Calculated properties

Q: What does r2SCAN give for sigma-Ta₂Al?
A: The volume of the unit cell is 509.7 Å³ and the number of atoms in the cell is 30.

Task: estimate the MACE-MPA-0 (machine-learned potential) result for tetragonal In₄GaP₅ (I4̄).
Answer: volume of the unit cell 509.7 Å³, number of formula units Z 2 and volume per atom 25.48 Å³